| formula | space group | case | functional | remark | result |
|---|---|---|---|---|---|
| Na₂O₁₁Ta₄ | R-3c | point defect Ta(Na), growth conditions most conducive to defect formation | r²SCAN with HSE06 band edges | further charges may be stable | defect formation energy at the valence band maximum (q = +4) -13.18 eV; defect formation energy at the valence band maximum (q = +3) -9.17 eV; defect formation energy at the valence band maximum (q = +2) -4.55 eV |
| Ba₃CF₇O₃Sc | Cmcm | point defect S(F), Wyck. 16h, x/a = 0.12, y/b = 0.24, z/c = 0.5, allowed chemical potentials that minimize the defect's E_f | r²SCAN with HSE06 band edges | further charges may be stable | defect formation energy at the valence band maximum (q = 0) 2.84 eV; defect formation energy at the valence band maximum (q = -1) 5.56 eV |
| Ag₂HgS₄Si | Pmn2₁ | point defect S(Hg), growth conditions most conducive to defect formation | r²SCAN with HSE06 band edges | further charges may be stable | defect formation energy at the valence band maximum (q = +2) 1.59 eV; defect formation energy at the valence band maximum (q = +1) 1.58 eV; defect formation energy at the valence band maximum (q = 0) 1.33 eV |
| β-Y2Si2O7 | C2/m | N on O's site, site 2c at 0 0 0.5, in the growth that favours it most | r²SCAN with HSE06 band edges | - | defect formation energy at the valence band maximum (q = 0) 2.18 eV; defect formation energy at the valence band maximum (q = -1) 5.00 eV |
| B₂CaO₆Sn | R-3 | point defect V(Ca), growth conditions most conducive to defect formation | r²SCAN with HSE06 band edges | - | defect formation energy at the valence band maximum (q = -1) 6.02 eV; defect formation energy at the valence band maximum (q = -2) 8.16 eV |
| Bi2Mo3O12 | P21/c | C on O's site, site 4e at 0.38 0.21 0.43, in the growth that favours it most | r²SCAN with HSE06 band edges | - | defect formation energy at the valence band maximum (q = +4) -3.67 eV; defect formation energy at the valence band maximum (q = +1) 3.70 eV; defect formation energy at the valence band maximum (q = 0) 6.19 eV; defect formation energy at the valence band maximum (q = -1) 8.96 eV; defect formation energy at the valence band maximum (q = -2) 11.29 eV |
| Cl₆Cs₂ErNa | Fm-3m | point defect Erᵢ, growth conditions most conducive to defect formation | r²SCAN+rVV10 with HSE06 band edges | - | defect formation energy at the valence band maximum (q = +1) -1.34 eV; defect formation energy at the valence band maximum (q = 0) 4.08 eV; defect formation energy at the valence band maximum (q = -1) 10.26 eV |
| ordered AgGa₀.₅Al₀.₅O₂ | P-3m1 | point defect Sr(Ag), μi fixed by the host's decomposition phases | r²SCAN with HSE06 band edges | - | defect formation energy at the valence band maximum (q = +1) 2.78 eV; defect formation energy at the valence band maximum (q = 0) 5.15 eV |
| BaCa₂MgO₈Si₂ | P-3 | point defect Li(Ca), growth conditions most conducive to defect formation | r²SCAN with HSE06 band edges | further charges may be stable | defect formation energy at the valence band maximum (q = +1) 2.63 eV; defect formation energy at the valence band maximum (q = 0) 1.65 eV; defect formation energy at the valence band maximum (q = -1) 3.10 eV |
| ordered AgIn₀.₅Ga₀.₅S₂ | I-4 | point defect Mg(Ga), growth conditions most conducive to defect formation | r²SCAN with HSE06 band edges | - | defect formation energy at the valence band maximum (q = 0) 1.23 eV; defect formation energy at the valence band maximum (q = -1) 1.33 eV |
| spinel MgSe₄Y₂ | - | point defect V(Se), growth conditions most conducive to defect formation | r²SCAN+rVV10 with HSE06 band edges | further charges may be stable | defect formation energy at the valence band maximum (q = +2) -1.44 eV; defect formation energy at the valence band maximum (q = +1) 0.34 eV; defect formation energy at the valence band maximum (q = 0) 2.41 eV |
| ordered Sn₀.₈₇₅Ge₀.₁₂₅O₂ | Immm | point defect N(O), Wyckoff position 8l (0, 0.19, 0.38), growth limit with the lowest defect formation energy | r²SCAN with HSE06 band edges | further charges may be stable | defect formation energy at the valence band maximum (q = 0) 2.64 eV; defect formation energy at the valence band maximum (q = -1) 5.18 eV |
| AgBaFS | P4/nmm | point defect V(Ag), growth conditions most conducive to defect formation | r²SCAN with HSE06 band edges | - | defect formation energy at the valence band maximum (q = 0) 1.09 eV; defect formation energy at the valence band maximum (q = -1) 1.16 eV |
| AsInS₃ | Cmc2₁ | point defect Ge(As), growth conditions most conducive to defect formation | r²SCAN+rVV10 with HSE06 band edges | - | defect formation energy at the valence band maximum (q = +1) -0.11 eV; defect formation energy at the valence band maximum (q = 0) 0.63 eV; defect formation energy at the valence band maximum (q = -1) 1.17 eV |
| CdI2-type zirconium diselenide | - | point defect Br(Se), growth conditions most conducive to defect formation | r²SCAN+rVV10 with HSE06 band edges | further charges may be stable | defect formation energy at the valence band maximum (q = +1) -0.77 eV; defect formation energy at the valence band maximum (q = 0) 0.19 eV |
| GeO₅Sr₃ | P4/ncc | point defect Geᵢ, growth conditions most conducive to defect formation | r²SCAN with HSE06 band edges | further charges may be stable | defect formation energy at the valence band maximum (q = +4) -3.62 eV; defect formation energy at the valence band maximum (q = +1) 1.96 eV; defect formation energy at the valence band maximum (q = 0) 4.64 eV; defect formation energy at the valence band maximum (q = -1) 8.56 eV |
| BiO₃Sr | C2/c | point defect Hᵢ, μi fixed by the host's decomposition phases | r²SCAN with HSE06 band edges | further charges may be stable | defect formation energy at the valence band maximum (q = +1) -0.03 eV; defect formation energy at the valence band maximum (q = -1) 2.14 eV |
| C₁₄H₁₄N₁₂O₆Zn | P-1 | point defect V(H), chemical potentials from equilibrium with the compound's decomposition products, position 2i, (x, y, z) = (0.1, 0.56, 0.29) | r²SCAN+rVV10 with HSE06 band edges | - | defect formation energy at the valence band maximum (q = +1) 0.78 eV; defect formation energy at the valence band maximum (q = 0) 1.30 eV; defect formation energy at the valence band maximum (q = -1) 4.33 eV |
| In₂Mg₂Se₅ | P-3m1 | point defect Sn(In), growth conditions most conducive to defect formation | r²SCAN+rVV10 with HSE06 band edges | further charges may be stable | defect formation energy at the valence band maximum (q = +1) -0.33 eV; defect formation energy at the valence band maximum (q = -1) 2.26 eV |
| CuKS | Pnma | point defect V(S), growth conditions most conducive to defect formation | r²SCAN+rVV10 with HSE06 band edges | further charges may be stable | defect formation energy at the valence band maximum (q = +1) 2.01 eV; defect formation energy at the valence band maximum (q = 0) 2.53 eV |
| α-potassium hydrogen difluoride | - | point defect S(F), growth conditions most conducive to defect formation | r²SCAN with HSE06 band edges | further charges may be stable | defect formation energy at the valence band maximum (q = +3) -7.30 eV; defect formation energy at the valence band maximum (q = +2) -4.32 eV; defect formation energy at the valence band maximum (q = 0) 2.80 eV; defect formation energy at the valence band maximum (q = -1) 8.06 eV |
| BaMo4O8(PO4)2 | I-42m | interstitial Mo, in the growth that favours it most | r²SCAN with HSE06 band edges | further charges may be stable | defect formation energy at the valence band maximum (q = +1) 3.55 eV; defect formation energy at the valence band maximum (q = 0) 6.16 eV; defect formation energy at the valence band maximum (q = -1) 6.89 eV; defect formation energy at the valence band maximum (q = -2) 9.57 eV |
| N₆ScY₅ | C2/m | point defect V(Y), Wyckoff site 4g, x = 0, y = 0.34, z = 0, growth conditions minimizing the defect's E_form | r²SCAN with HSE06 band edges | - | defect formation energy at the valence band maximum (q = +3) 4.40 eV; defect formation energy at the valence band maximum (q = -2) 7.08 eV; defect formation energy at the valence band maximum (q = -3) 7.11 eV |
| scandium(III) selenide | C2/m | point defect Hf(Sc), Wyckoff site 4g, x = 0, y = 0.33, z = 0, growth conditions minimizing the defect's E_form | r²SCAN with HSE06 band edges | - | defect formation energy at the valence band maximum (q = +1) -1.33 eV; defect formation energy at the valence band maximum (q = 0) 0.06 eV |